LDA predicts that O2 Sn1 Zn1 in P4mm has a volume of the unit cell (4 atoms) of 64.11 Å³.